Computed values

Calculations on Zn in contact with Al₂O₃ with r²SCAN (remark: a learned potential made the glass) yield a work function of the parted electrode of 4.152 eV and a unrelaxed work of separation of 0.793 J/m².

Calculations on Zr₃Y in contact with Al₂O₃ with r²SCAN (remark: a learned potential made the glass) yield a work function of the parted electrode of 2.889 eV and a unrelaxed work of separation of 4.145 J/m².